Calculated properties

Calculations on a P dopant on a S site (PS) in ZnBe2SeS2 in Cmc2_1 with the study of a defect (r2SCAN, along one configuration coordinate) yield a room-temperature width of the acceptor's emission band of 0.39 eV and a defect's Huang-Rhys factor of 7.2.